First-principles data

1. C3H3F3NNaO3S in Pnma: r2SCAN+rVV10 shifted to the HSE06 gap n (E ∥ a, λ = 589 nm) 1.51, nb(589 nm) 1.48, c-axis refractive index at 589 nm 1.52
2. La2TiVO6 in P2_1/c: r2SCAN+U ρ_calc 6.32 g cm⁻³, energy relative to competing phases -33 meV atom⁻¹
3. CaPb2SnSe4 in P2/m: r2SCAN+rVV10 shifted to the HSE06 gap calculated offset of the absorption onset above the band gap 0.32 eV, direct absorption onset at α = 10 μm⁻¹ 1.59 eV, coefficient of direct absorption for 589 nm light 30 per μm, photovoltaic efficiency limit of a 0.5 μm film from direct optical transitions 9.2 %
4. GdThTe4 in Imm2: HSE06 calculated energy band gap 0.0 eV
5. BaCuTe2O7 in Ama2: r²SCAN a-axis thermal pressure coefficient at 300 K 2.7 MPa/K, b-axis thermal pressure coefficient at 300 K 2.0 MPa/K, thermal pressure coefficient along the c axis at 300 K 3.1 MPa/K
6. TaTi2O6(0 0 1) in P4_2/mnm, 17.9 Å slab: PBEsol+DMFT highest long-lived on-site d-electron moment in the paramagnetic (PM) phase 0.773 Bohr magnetons, largest unscreened (instantaneous) d-shell local moment 1.321 Bohr magnetons
7. P6_3/mmc Mo2GaC(0001) on P2_1 HfZrO4(001) [ferroelectric hafnia (100)]: r2SCAN+rVV10 minimum atom–atom distance between film and substrate 1.98 angstrom, interfacial dipole energy 0.228 eV
8. CaFeSbO5 in C2/c: r2SCAN+U nearest-neighbour bond length d(Fe–O) 1.87 angstrom, nearest-neighbour bond length d(Sb–O) 1.97 angstrom, nearest-neighbour bond length d(Ca–O) 2.34 angstrom
9. α-NaFeO2-type KBiS2: HSE06 + spin-orbit coupling σa/τ (undoped, 900 K) 0.0024 ×10¹⁸ per Ω m s, undoped electrical conductivity over relaxation time along the c axis at 900 K 0.00015 ×10¹⁸ per Ω m s
10. GaGe4V20S40 in I-4: r²SCAN energy above the convex hull 3 meV atom⁻¹, atomization energy per atom 4.60 eV/atom, ρ_calc 3.79 g cm⁻³
11. Co2IrGa3 in P4/mmm: r²SCAN Co 3d partial density of states at the Fermi level per eV per Co atom 0.41, Ir 5d partial density of states at the Fermi level per eV per Ir atom 0.20, Ga 4s partial density of states at the Fermi level per eV per Ga atom 0.013, Ga 4p partial density of states at the Fermi level per eV per Ga atom 0.10
12. PdPtGe in P6_3mc: AM05 atomic volume 16 Å3/atom
13. rocksalt TiN, double counting: following, bands: r2scan, kelvin: 600, wavelength: 633: r2SCAN+DMFT at 600 K with no U on the anions, paramagnetic, from the conductivity under 0.5 eV DMFT plasma frequency from the optical conductivity below 0.5 eV 7.24 eV
14. YPd5As in P4/mmm: r²SCAN median phonon energy weighted by contribution to the resistivity at 77 K 12 meV
15. Sn5Si3 in P-4m2: r²SCAN lattice parameter a 4.322 angstrom, length of lattice vector c 12.38 angstrom, ρ_calc 4.869 g cm⁻³, mean nearest-neighbor separation 2.625 angstrom, smallest first-neighbour distance of tin 2.619 angstrom, maximum first-shell Sn–neighbour separation r_max 2.782 angstrom
16. Fm-3m Cu(111) on Fm-3m HgF2(111): r2SCAN+rVV10 (remark: this method failed a lab check: work of separation) work of separation 1.81 J m-2
17. rocksalt TlCl in Fm-3m: r2SCAN+rVV10 (remark: has imaginary modes) maximum imaginary frequency in the phonon spectrum (given as negative) -29 cm⁻¹, ω_max 168 cm⁻¹, highest longitudinal-optic mode frequency at the Brillouin zone centre 168 cm⁻¹ [experiment: TlCl (Pm-3m): zone-centre LO phonon 158 cm⁻¹ (infrared reflectivity oscillator fit)]
18. Ca5Pd2Ag2 in Cmce: r²SCAN g(EF) 0.54 per eV per atom
19. YCoIrB2 in I-4m2: r²SCAN shear modulus of elasticity 107 GPa, elastic modulus (E) 256 GPa, Poisson's coefficient ν 0.20, ρ_calc 9.26 g cm⁻³, bulk modulus (K) 135 GPa, universal anisotropy index A^U 0.53
20. CaNiRuO6 in C2, for T = 300 K: r2SCAN+U lattice thermal conductivity along the a axis within a single 100 nm grain 4.9 W m-1 K-1, lattice thermal conductivity along the b axis within a single 100 nm grain 4.3 W m-1 K-1, single-grain lattice thermal conductivity κl (c axis, 100 nm grain) 2.3 W m-1 K-1
21. SrTiF6 in R-3m: r²SCAN (remark: doubtful: two programs disagree under PBEsol) birefringence Δn (ne − no) 0.041
22. CeEuAgTe2Se in Cmcm: r2SCAN+rVV10 modulus of the Ce atomic spin moment with SO coupling 1.00 Bohr magnetons, modulus of the Eu atomic spin moment with SO coupling 6.83 Bohr magnetons, total spin mag. moment incl. SO coupling 7.97 μB per formula unit
23. KVN2 in Fd-3m, using the RbVN2 cell parameters: r²SCAN calculated direct band gap 0.779 eV
24. Cu2InGaSe4 in I-4, hole transport: HSE06 + spin-orbit coupling Seebeck coefficient S at T = 600 K and doping concentration 1e+18 cm⁻³ 625 μV K⁻¹, Seebeck coefficient S at T = 600 K and doping concentration 1e+19 cm⁻³ 429 μV K⁻¹, Seebeck coefficient S at T = 600 K and doping concentration 1e+20 cm⁻³ 244 μV K⁻¹, Seebeck coefficient S at T = 600 K and doping concentration 1e+21 cm⁻³ 108 μV K⁻¹